Calculated properties

BaMoCl6 (R-3, no. 148); r2SCAN+U+rVV10; ab-plane hole mass 2.2 m_0; c-axis hole mass m_h,c 4.3 m_0
ScH2I3 (P63/mmc, no. 194); r2SCAN+rVV10; ab-plane hole mass 1.0 m_0; c-axis hole mass m_h,c 1.6 m_0
K2Al(CO3)(PO4) (P21/m, no. 11); r2SCAN; a-axis hole effective mass 7.8 m_0; b-axis hole effective mass 31 m_0
SrCrO4 (P21/c, no. 14); r2SCAN; hole effective mass m_h* at 9° from the (100) normal 5.3 m_0; b-axis hole effective mass 5.7 m_0; m_h* (9° from c) 15 m_0
Y2HgOsO8 (Cmmm, no. 65); r2SCAN; c-axis hole mass m_h,c 0.18 m_0; a-axis hole effective mass 1.5 m_0; b-axis hole effective mass 13 m_0
SiCH2Cl3 (P21/c); r2SCAN+rVV10; hole effective mass m_h* at 3° from the (100) normal 2.2 m_0; b-axis hole effective mass 5.5 m_0; m_h* (3° from c) 10 m_0
TlCuVCl5 (C2/c); r2SCAN+U+rVV10; b-axis hole effective mass 5.4 m_0; hole effective mass m_h* at 9° from the (100) normal 5.7 m_0; m_h* (9° from c) 7.3 m_0
Na2TiWO6 (P4mm, no. 99); r2SCAN; ab-plane hole mass 1.1 m_0
Mn2ZrSe4 (P4122); r2SCAN; ab-plane hole mass 0.68 m_0; c-axis hole mass m_h,c 3.1 m_0
KTl2BrF2 (P21/m, no. 11); r2SCAN+rVV10; hole mass along an axis tilted 13° from [101] 0.59 m_0; b-axis hole effective mass 1.2 m_0; hole mass along an axis tilted 12° from [10−1] 2.0 m_0
SrCa3Mg4Si8O24 (P2); r2SCAN; hole effective mass m_h* at 20° from the (100) normal 1.8 m_0; hole mass along an axis tilted 4° from [10−1] 8.4 m_0; b-axis hole effective mass 24 m_0
K7O2ICl2 (I4/mmm, no. 139); r2SCAN+rVV10; ab-plane hole mass 1.3 m_0
CaMn2As2 (P-3m1, no. 164); r2SCAN; ab-plane hole mass 0.34 m_0; c-axis hole mass m_h,c 1.4 m_0
C14H17NO2 (P21); r2SCAN+rVV10; m_h* (2° from c) 2.5 m_0; b-axis hole effective mass 12 m_0; hole effective mass m_h* at 2° from the (100) normal 45 m_0
ScNbCo2Bi2 (Pmn21, no. 31); r2SCAN; a-axis hole effective mass 0.50 m_0; c-axis hole mass m_h,c 1.0 m_0
W2MoTe2Se4 (P3m1, no. 156); r2SCAN+rVV10; ab-plane hole mass 0.73 m_0